Crystal  Symmetry  Method  Result  measured
tetragonal Cu6 Nb1 S8 Ti1  P-4m2  r2SCAN  hull distance 13 meV/atom; cohesive energy (E_coh) 4.36 eV atom⁻¹; density of states at the Fermi energy 0.62 per eV per atom; unrenormalised electronic heat capacity coefficient 23.5 mJ/(mol K²); ρ 3.94 g/cc  -
rhombohedral O6 Ru1 Y3  R-3  r2SCAN, quasi-harmonic to first order, at constant pressure, with the electrons' part, if any  constant-pressure heat capacity C_p at room temperature computed with the r2SCAN functional 202 J/(mol K)  -
NaCl-type barium oxide (BaO)  -  r2SCAN  equilibrium volume at room temperature 21.62 Å³ per atom; density ρ at room temperature 5.89 g/cc; static bulk modulus 76 GPa; 0 K bulk modulus 74 GPa; 300 K bulk modulus 72 GPa; heat capacity at constant pressure (T = 300 K) 48.2 J/(mol K)  density 5.992 g/cm³, bulk modulus 70.7 GPa (298 K, adiabatic), heat capacity 47.45 J/(mol K) (298 K)
orthorhombic Al1 B12 C6 N10  Amm2  r2SCAN+rVV10, harmonic  upper edge divided by lower edge of the lowest-frequency gap in the r2SCAN phonon spectrum (set to 1 without a gap) 1; zero-point energy (ZPE) calculated with r2SCAN 152.4 meV/atom; r2SCAN phonon entropy S_ph(298 K) 220 J/(mol K)  -
SrZrSb2  R-3m  r2SCAN+rVV10  hull distance 0.0 meV/atom; cohesive energy (E_coh) 4.39 eV atom⁻¹; density of states at the Fermi energy 0.19 per eV per atom; unrenormalised electronic heat capacity coefficient 1.80 mJ/(mol K²); ρ 5.85 g/cc; ΔH_f (incl. SOC) -1.018 eV atom⁻¹  -
monoclinic Ge1 Si3 Ti1 Zr1  C2  PBEsol+DMFT  Sommerfeld constant 5.436 mJ/(mol K²)  -
tetragonal Pt1 S2 Zn1  P4_2/mmc  PET-MAD, harmonic, at constant volume, on a structure that the potential relaxed and DFT didn't  harmonic phonon heat capacity at 298 K calculated with a machine-learned potential 88.8 J/(mol K)  -
WC-type vanadium nitride (VN)  P-6m2  PBEsol  average linear thermal expansion coefficient at room temperature 4.436 ppm/K; Grüneisen parameter at room temperature 1.481; Cp (300 K) 32.78 J/(mol K); 298.15 K entropy 20.40 J/(mol K)  VN (B1, Fm-3m): linear thermal expansion coefficient 9.2 10⁻⁶/K; VN (Fm-3m): standard entropy 8.9 cal/(mol K) (298 K, nonstoichiometric compound); VN (rock salt, Fm-3m): heat capacity 38 J/(mol K)
La2CuZnSi2  P-6m2  r2SCAN  hull distance 6 meV/atom; cohesive energy (E_coh) 4.45 eV atom⁻¹; density of states at the Fermi energy 0.73 per eV per atom; unrenormalised electronic heat capacity coefficient 10.32 mJ/(mol K²); ρ 5.80 g/cc  -
hexagonal Ga1 Ni2 Y1  P6_3/mmc  PBEsol+DMFT  Sommerfeld constant 5.972 mJ/(mol K²)  -
cubic Au1 Ni2 Sn1  Fm-3m  r2SCAN  softest optical mode frequency at q = 0 (negative if unstable) 133.2 1/cm; average linear thermal expansion coefficient at room temperature 17.41 ppm/K; Grüneisen parameter at room temperature 3.118; Cp (300 K) 102.32 J/(mol K); 298.15 K entropy 164.96 J/(mol K)  -
TiCo2Sn2  Pmmn  r2SCAN  hull distance 90 meV/atom; cohesive energy (E_coh) 4.34 eV atom⁻¹; density of states at the Fermi energy 0.29 per eV per atom; unrenormalised electronic heat capacity coefficient 3.45 mJ/(mol K²); ρ 8.15 g/cc; ΔH_f (incl. SOC) -0.208 eV atom⁻¹  -
orthorhombic Mo1 Ni6 Ti1  Pmm2  r2SCAN  hull distance 18 meV/atom; cohesive energy (E_coh) 5.02 eV atom⁻¹; density of states at the Fermi energy 0.76 per eV per atom; unrenormalised electronic heat capacity coefficient 14.24 mJ/(mol K²); ρ 8.96 g/cc  -
Mg2ZnBi2  Ibam  r2SCAN+rVV10  molar heat capacity at constant volume at 50 K 59.5 J/(mol K); molar heat capacity at constant volume at 100 K 96.5 J/(mol K); molar heat capacity at constant volume at 200 K 116.0 J/(mol K); molar heat capacity at constant volume at 298 K 120.5 J/(mol K); molar heat capacity at constant volume at 600 K 123.5 J/(mol K); molar heat capacity at constant volume at 1000 K 124.5 J/(mol K)  -
tetragonal Cu1 Ni6 Os1  P4/mmm  PBEsol+DMFT  Sommerfeld constant 26.368 mJ/(mol K²)  -
tetragonal B2 Co1 Fe2  P4/mbm  PBEsol+DMFT  Sommerfeld constant 55.90 mJ/(mol K²)  -